First-principles data

Formula & Symmetry & Case & Theory & Remark & Result \\
\hline
Nb4S & No. 129 & - & r2SCAN+D4 & - & density 7.65 g/cm³; energy above competing phases 35 meV/atom; states at Fermi level 0.82 per eV per atom \\
2H-SiC & - & Si interstitial (Si(i)), under the most favorable growth conditions for the defect & r2SCAN with HSE06 band edges & - & formation energy with Fermi level at valence band top (charge -2) 16.64 eV \\
lonsdaleite Si & - & interstitial H (H(i)) & r2SCAN with HSE06 band edges & - & transition level above valence band (+1/-1) 0.51 eV; transition level below conduction band (+1/-1) 0.46 eV \\
C6H24Br2N4O2 & No. 14 & - & r2SCAN+rVV10 shifted to the HSE06 gap & - & refractive index at 589 nm (at 38° from a) 1.62; refractive index at 589 nm (along b) 1.65; refractive index at 589 nm (at 40° from c) 1.67 \\
HfIn2Ga & No. 139 & - & DFT-r2SCAN & - & states at Fermi level with spin-orbit coupling 0.25 per eV per atom \\
CeZn3As3 & Ama2 & - & DFT-r2SCAN & - & distance to the next valence band of its spin 0.00 eV \\
α-quartz SiO2 & - & defect pair of interstitial F and Si-site Al (F(i)–Al(Si)) & PBE0 & Al_Si–F_i can rearrange into a lower defect; F_i(+1) can rearrange into a lower defect; F_i can rearrange into a lower defect & binding energy (positive if they attract) (Al_Si(0) + F_i(+1) → Al_Si–F_i(+1)) 0.75 eV \\
C9H13ClN2O2 & No. 2 & - & r2SCAN+rVV10 & - & gap slope with pressure -50.3 meV/GPa; calculated gap slope with log volume 0.57 eV; calculated least direct gap slope with log volume 0.59 eV; hydrostatic bulk modulus 11.4 GPa \\
Sc2AuAl3 & No. 25 & - & DFT-r2SCAN & - & plasma frequency 4.11 eV; rms Fermi velocity 4.53 ×10⁵ m/s; resistivity times mean free path 14.7 ×10⁻¹⁶ Ω m²; lowest plasma frequency 3.30 eV; highest plasma frequency 5.03 eV; resistivity times mean free path along best axis 10.8 ×10⁻¹⁶ Ω m² \\
Cs3La3PuO8 & R-3m & - & r2SCAN+U & - & electrons per atom (filled shells, Pu 6d) 1.4; band centre from the valence band top (filled shells, Pu 6d) -2.85 eV; electrons per atom (filled shells, Pu 5f) 4.8; band centre from the valence band top (filled shells, Pu 5f) -1.23 eV; electrons per atom (filled shells, O 2p) 4.9; band centre from the valence band top (filled shells, O 2p) -2.14 eV \\
Li15Mg3N7 & No. 156 & - & derived from HSE06, and from the study of doping limits (r2SCAN, against HSE06's band edges) & - & span between the two doping limits 0.56 eV \\
In2Al2P3As & No. 115 & - & HSE12s & - & calculated smallest direct gap 1.888 eV \\
Sr2Ir3AuGa4 & No. 115 & - & DFT-r2SCAN & - & states at the Fermi level per eV per atom of its element (Sr 4d) 0.31; states at the Fermi level per eV per atom of its element (Ir 5d) 0.50; states at the Fermi level per eV per atom of its element (Au 5d) 0.14; states at the Fermi level per eV per atom of its element (Ga 4s) 0.063; states at the Fermi level per eV per atom of its element (Ga 4p) 0.36 \\
CaTiF6 & No. 225 & - & DFT-r2SCAN & has imaginary modes; without LO-TO splitting & highest zone-center phonon 654 cm-1 \\
GeO2 (10-10) [P3121]/Nb2O5 (100) [C2/c] stack & - & - & r2SCAN+rVV10 with HSE06 band edges & - & valence offset (film less substrate) -1.18 eV; conduction offset (film less substrate) 0.146 eV \\
CdAl2SiP4 & I-42m & - & DFT-r2SCAN & - & bulk modulus 87 GPa \\
CsSrPS4 & No. 11 & - & DFT-HSE06 & - & calculated least direct gap 3.63 eV; calculated band gap with spin-orbit coupling 3.61 eV \\
PdSnBi & No. 216 & - & r2SCAN+rVV10 & - & interband ε2 (0.5 eV) 40; interband ε2 (0.75 eV) 23; interband ε2 (1 eV) 27; interband ε2 (1.25 eV) 35; interband ε2 (1.5 eV) 30; interband ε2 (2 eV) 18 \\
Ba2CrWO6 & I4/mmm & - & DFT-HSE06 & - & sizes of the largest moments within atomic spheres (Cr) 3.07 μB \\
wurtzite ZnSe & - & mobile holes (h⁺) & PBEsol on HSE06 bands + SOC & - & density of states mass of all valleys at 300 K 0.68 m_e; effective density of states at 300 K 1.4 ×10¹⁹ per cm³; modelled Seebeck coefficient at 1e18 per cm3 at 300 K 440 μV/K; modelled highest power factor at 300 K 7.8 μW/(cm K²); electronic permittivity 6.20; static permittivity 9.1 \\
B33 TiNi & Cmcm & - & DFT-r2SCAN & - & field gradient Vzz (Ti) 1.69 ×10²¹ V/m²; field gradient's asymmetry (Ti) 0.69; quadrupole coupling size (Ti) 10.1 MHz; highest NQR line (Ti) 2.05 MHz; field gradient Vzz (Ni) 3.77 ×10²¹ V/m²; field gradient's asymmetry (Ni) 0.43 \\
SrIrCl6 & No. 15 & - & r2SCAN+rVV10 & may be too low, without LO-TO splitting & highest phonon frequency 356 cm-1 \\
C24H22CuN4O8 & No. 2 & - & r2SCAN+rVV10 & - & field gradient Vzz (Cu) 4.81 ×10²¹ V/m²; field gradient's asymmetry (Cu) 0.60; quadrupole coupling size (Cu) 25.6 MHz; highest NQR line (Cu) 13.5 MHz \\
Hf4InGeC2 & P-6m2 & - & DFT-r2SCAN & - & unscreened plasma energy of free electrons 4.20 eV; least unscreened plasma energy over polarisations 2.89 eV; lowest plasmon 16.04 eV; plasmonic quality −ε1/ε2 at 633 nm 0.04; sunlight absorbed by an opaque piece 46 %; daylight through a 10 nm film 28 % \\